Within r2SCAN meta-GGA, a (110)-oriented B3 beryllium selenide surface (remark: on (110), nearest to Be and Se) is found to have a barrier to splitting gaseous H2 in r2SCAN of 1.133 eV, an energy of H2's fragments side by side in r2SCAN of 1.07 eV and a transition-state energy for splitting H2 in r2SCAN of 1.13 eV.